Simulation summary

Calculations on ZnS (space group P3m1) with r²SCAN (remark: signs depend on the cell's orientation) yield a second harmonic generation (SHG) coefficient d33 of 11.4 pm/V, a second harmonic generation (SHG) coefficient d31 of -4.99 pm/V and a second harmonic generation (SHG) coefficient d22 of 0.00 pm/V.

With r²SCAN, we obtain for LiB6C (space group Amm2) (remark: signs depend on the cell's orientation) a second harmonic generation (SHG) coefficient d32 of 1.68 pm/V, a second harmonic generation (SHG) coefficient d31 of 1.11 pm/V and a second harmonic generation (SHG) coefficient d33 of -0.31 pm/V.

Calculations on Br2F12Pb7 (space group P-6) with r²SCAN (remark: signs depend on the cell's orientation) yield a second harmonic generation (SHG) coefficient d22 of 0.47 pm/V and a second harmonic generation (SHG) coefficient d11 of 0.08 pm/V.

Calculations on ordered Cd0.8Zn0.2S (space group R3m) with r²SCAN (remark: signs depend on the cell's orientation) yield a second harmonic generation (SHG) coefficient d33 of 20.2 pm/V, a second harmonic generation (SHG) coefficient d22 of -11.6 pm/V and a second harmonic generation (SHG) coefficient d31 of -7.79 pm/V.

With r²SCAN, we obtain for B2BaSe6Si (space group P1) (remark: signs depend on the cell's orientation) a second harmonic generation (SHG) coefficient d22 of -28.6 pm/V, a second harmonic generation (SHG) coefficient d11 of -18.6 pm/V, a second harmonic generation (SHG) coefficient d13 of 15.8 pm/V, a second harmonic generation (SHG) coefficient d16 of 11.1 pm/V, a second harmonic generation (SHG) coefficient d33 of -10.2 pm/V and a second harmonic generation (SHG) coefficient d31 of -7.63 pm/V.

With r²SCAN, we obtain for BaO4SrTi (space group I4mm) (remark: signs depend on the cell's orientation) a second harmonic generation (SHG) coefficient d33 of -1.42 pm/V and a second harmonic generation (SHG) coefficient d31 of 0.10 pm/V.

Calculations on ordered ZrSe1.5S1.5 (space group Pm) with r²SCAN (remark: signs depend on the cell's orientation) yield a second harmonic generation (SHG) coefficient d11 of -51.6 pm/V, a second harmonic generation (SHG) coefficient d31 of 6.32 pm/V, a second harmonic generation (SHG) coefficient d33 of 6.13 pm/V, a second harmonic generation (SHG) coefficient d13 of 4.80 pm/V, a second harmonic generation (SHG) coefficient d12 of 0.24 pm/V and a second harmonic generation (SHG) coefficient d32 of -0.20 pm/V.

Calculations on V2WO8 (space group Cm) with r²SCAN (remark: signs depend on the cell's orientation) yield a second harmonic generation (SHG) coefficient d32 of 5.08 pm/V, a second harmonic generation (SHG) coefficient d31 of 4.96 pm/V, a second harmonic generation (SHG) coefficient d11 of -4.83 pm/V, a second harmonic generation (SHG) coefficient d33 of 2.69 pm/V, a second harmonic generation (SHG) coefficient d12 of 1.25 pm/V and a second harmonic generation (SHG) coefficient d13 of 0.04 pm/V.

Calculations on O6TeY2 (space group P2_12_12_1) with r²SCAN (remark: signs depend on the cell's orientation) yield a second harmonic generation (SHG) coefficient d14 of 0.05 pm/V.

With r²SCAN, we obtain for Tl2CuAsO4 (space group P21) (remark: signs depend on the cell's orientation) a second harmonic generation (SHG) coefficient d22 of 9.31 pm/V, a second harmonic generation (SHG) coefficient d16 of -2.13 pm/V, a second harmonic generation (SHG) coefficient d23 of 1.73 pm/V and a second harmonic generation (SHG) coefficient d14 of -0.58 pm/V.

Calculations on struvite-type RbMgPO4·6H2O with r²SCAN (remark: signs depend on the cell's orientation) yield a second harmonic generation (SHG) coefficient d33 of 0.84 pm/V, a second harmonic generation (SHG) coefficient d32 of -0.54 pm/V and a second harmonic generation (SHG) coefficient d31 of -0.48 pm/V.

With r²SCAN, we obtain for GaSe2 (space group P1) (remark: signs depend on the cell's orientation) a second harmonic generation (SHG) coefficient d11 of -110 pm/V, a second harmonic generation (SHG) coefficient d22 of -104 pm/V, a second harmonic generation (SHG) coefficient d12 of -84.7 pm/V, a second harmonic generation (SHG) coefficient d23 of -75.0 pm/V, a second harmonic generation (SHG) coefficient d32 of 73.7 pm/V and a second harmonic generation (SHG) coefficient d14 of 60.8 pm/V.